Computed values

r2SCAN+rVV10 run on K2SrZnBi2 (Pmc21) finished: PDOS(E_F) of strontium 4d orbitals per eV per atom of Sr = 0.001, PDOS(E_F) of zinc 3d orbitals per eV per atom of Zn = 0.00, PDOS(E_F) of bismuth 6s orbitals per eV per atom of Bi = 0.00, PDOS(E_F) of bismuth 6p orbitals per eV per atom of Bi = 0.010
r2SCAN run on cubic RhPtZnIn (F-43m) finished: PDOS(E_F) of rhodium 4d orbitals per eV per atom of Rh = 1.04, PDOS(E_F) of platinum 5d orbitals per eV per atom of Pt = 0.43, PDOS(E_F) of zinc 3d orbitals per eV per atom of Zn = 0.007, PDOS(E_F) of indium 5s orbitals per eV per atom of In = 0.038, PDOS(E_F) of indium 5p orbitals per eV per atom of In = 0.42
r2SCAN run on Y4CuAu3 (Pmm2) finished: PDOS(E_F) of yttrium 4d orbitals per eV per atom of Y = 0.99, PDOS(E_F) of copper 3d orbitals per eV per atom of Cu = 0.051, PDOS(E_F) of gold 5d orbitals per eV per atom of Au = 0.044
r2SCAN+rVV10 run on hexagonal Cs6NbP4 (P63mc) finished: PDOS(E_F) of niobium 4d orbitals per eV per atom of Nb = 0.030, PDOS(E_F) of phosphorus 3p orbitals per eV per atom of P = 1.63
r2SCAN run on tetragonal Ta5VSn2 (P-4m2) finished: PDOS(E_F) of tantalum 5d orbitals per eV per atom of Ta = 0.96, PDOS(E_F) of vanadium 3d orbitals per eV per atom of V = 1.46, PDOS(E_F) of tin 5s orbitals per eV per atom of Sn = 0.014, PDOS(E_F) of tin 5p orbitals per eV per atom of Sn = 0.15
r2SCAN run on hexagonal U2Fe12P7 (P-6) finished: PDOS(E_F) of uranium 6d orbitals per eV per atom of U = 0.093, PDOS(E_F) of uranium 5f orbitals per eV per atom of U = 1.04, PDOS(E_F) of iron 3d orbitals per eV per atom of Fe = 0.34, PDOS(E_F) of phosphorus 3p orbitals per eV per atom of P = 0.031
r2SCAN+rVV10 run on triclinic Na3PaHf2Te6 (P-1) finished: PDOS(E_F) of protactinium 6d orbitals per eV per atom of Pa = 0.41, PDOS(E_F) of protactinium 5f orbitals per eV per atom of Pa = 1.03, PDOS(E_F) of hafnium 5d orbitals per eV per atom of Hf = 0.52, PDOS(E_F) of tellurium 5s orbitals per eV per atom of Te = 0.002, PDOS(E_F) of tellurium 5p orbitals per eV per atom of Te = 0.040
r2SCAN run on cubic BaSrAgSn (F-43m) finished: PDOS(E_F) of barium 5d orbitals per eV per atom of Ba = 0.50, PDOS(E_F) of strontium 4d orbitals per eV per atom of Sr = 0.51, PDOS(E_F) of silver 4d orbitals per eV per atom of Ag = 0.046, PDOS(E_F) of tin 5s orbitals per eV per atom of Sn = 0.017, PDOS(E_F) of tin 5p orbitals per eV per atom of Sn = 1.35
r2SCAN run on rhombohedral Mg4PdZn2 (R-3m) finished: PDOS(E_F) of palladium 4d orbitals per eV per atom of Pd = 0.17, PDOS(E_F) of zinc 3d orbitals per eV per atom of Zn = 0.003
r2SCAN run on orthorhombic La2ScNiIr2Sn3 (Amm2) finished: PDOS(E_F) of lanthanum 5d orbitals per eV per atom of La = 0.39, PDOS(E_F) of lanthanum 4f orbitals per eV per atom of La = 0.049, PDOS(E_F) of scandium 3d orbitals per eV per atom of Sc = 0.53, PDOS(E_F) of nickel 3d orbitals per eV per atom of Ni = 0.43, PDOS(E_F) of iridium 5d orbitals per eV per atom of Ir = 0.53, PDOS(E_F) of tin 5s orbitals per eV per atom of Sn = 0.037
r2SCAN run on rhombohedral Zr2ZnAl3 (R-3m) finished: PDOS(E_F) of zirconium 4d orbitals per eV per atom of Zr = 1.01, PDOS(E_F) of zinc 3d orbitals per eV per atom of Zn = 0.013, PDOS(E_F) of aluminum 3p orbitals per eV per atom of Al = 0.081
r2SCAN run on EuFe2As2 (I4/mmm) finished: PDOS(E_F) of europium 5d orbitals per eV per atom of Eu = 0.14, PDOS(E_F) of europium 4f orbitals per eV per atom of Eu = 0.36, PDOS(E_F) of iron 3d orbitals per eV per atom of Fe = 0.22, PDOS(E_F) of arsenic 4s orbitals per eV per atom of As = 0.009, PDOS(E_F) of arsenic 4p orbitals per eV per atom of As = 0.059